Ba2Sn2Zn (C2/m, no. 12) was studied in r2SCAN, where its colour CIELAB (L*) equals 73, its colour CIELAB (a*) equals -1, its colour CIELAB (b*) equals 1 and its colour CIELAB (C*) equals 1. Au2La3Rh7 (R-3m, no. 166) was studied in r2SCAN, where its colour CIELAB (L*) equals 81, its colour CIELAB (a*) equals 1, its colour CIELAB (b*) equals 4 and its colour CIELAB (C*) equals 4. Within r2SCAN, AlIr3Sc4 (P4/mmm, no. 123) is found to have a colour CIELAB (L*) of 72, a colour CIELAB (a*) of 7, a colour CIELAB (b*) of 14 and a colour CIELAB (C*) of 16. Within r2SCAN, HfNbOZr2 (P4/mmm, no. 123) is found to have a colour CIELAB (L*) of 81, a colour CIELAB (a*) of 0.00, a colour CIELAB (b*) of 5 and a colour CIELAB (C*) of 5. Within r2SCAN, ScPd5 (P-62m) is found to have a colour CIELAB (L*) of 82, a colour CIELAB (a*) of -1, a colour CIELAB (b*) of 6 and a colour CIELAB (C*) of 6. Within r2SCAN, GaGeMn2 (I4mm, no. 107) is found to have a colour CIELAB (L*) of 79, a colour CIELAB (a*) of -1, a colour CIELAB (b*) of 2 and a colour CIELAB (C*) of 2. AgCu3 (P4/nmm, no. 129) was studied in r2SCAN, where its colour CIELAB (L*) equals 86, its colour CIELAB (a*) equals 3, its colour CIELAB (b*) equals 7 and its colour CIELAB (C*) equals 8. Within r2SCAN, Hf3NiCu2Al3 (P-62m) is found to have a colour CIELAB (L*) of 78, a colour CIELAB (a*) of 1, a colour CIELAB (b*) of 1 and a colour CIELAB (C*) of 1.